According to r²SCAN, orthorhombic Ga5La3 (Cmcm) has a Drude plasma energy ħΩ_p of 2.00 eV, a v_F,rms of 2.65 ×10⁵ m/s, a ρλ of 35.2 ×10⁻¹⁶ Ω m², a minimum plasma frequency of 1.61 eV, a largest intraband plasma frequency of 2.21 eV and a ρ_0λ along the best axis of 29.9 ×10⁻¹⁶ Ω m². According to PBEsol, orthorhombic As4GaIn4P (Imm2) has a lowest zone-centre optic mode frequency (negative when imaginary) of 42.21 cm⁻¹.